Calculated properties

With WC, we obtain for CuCo in P-6m2 a total spin moment per formula unit of 1.55 μB.
Calculations on Fe3PdB2 in Fmm2 with HSE yield a total spin moment per formula unit of 8.37 μB.
With GGA-PBEsol, we obtain for Ni2FeAc in R-3m a total spin moment per formula unit of 0.00 μB.
Calculations on Ca3AsP2 in P-62m with r2SCAN+rVV10 yield a total spin moment per formula unit of 0.00 μB.
Calculations on BaFe2Se3 in Pnma with r2SCANh (remark: in its own antiferromagnetic order) yield a total spin moment per formula unit of 0.00 μB.
With TM, we obtain for Ni5Co in Cmmm a total spin moment per formula unit of 5.07 μB.
With r²SCAN, we obtain for HgPd2Ni in P4/mmm a total spin moment per formula unit of 0.00 μB.
Calculations on lithium orthotitanate in P-43m with r²SCAN yield a total spin moment per formula unit of 0.00 μB.
Calculations on Mg6Se5S in C2/m with r²SCAN yield a total spin moment per formula unit of 0.00 μB.
With r²SCAN, we obtain for Nb4Ba2NaO12 in P4/mmm a total spin moment per formula unit of 0.00 μB.
With r²SCAN, we obtain for Cu4Cs3O8 in P-1 a total spin moment per formula unit of 1.00 μB.
Calculations on HfRb2O3 in Pnma with r2SCAN0 yield a total spin moment per formula unit of 0.00 μB.
With r²SCAN, we obtain for Al2Nb2ZrHf3 in P-6m2 (remark: the magnetic order is undecided) a total spin moment per formula unit of 0.10 μB.
Calculations on K2MnI5 in I4mm with r2SCAN+rVV10 yield a total spin moment per formula unit of 4.0 μB.
With r²SCAN, we obtain for Nb4BaO11 in P6322 a total spin moment per formula unit of 0.00 μB.
With r²SCAN, we obtain for AlLi2NaH6 in P21 a total spin moment per formula unit of 0.00 μB.